Compound & Symmetry & Method & Unit-cell volume (44 atoms) [Å³] \\
\hline
monoclinic C$_{2}$H$_{7}$NS & Cc, no. 9 & r²SCAN+rVV10 & 410.0 \\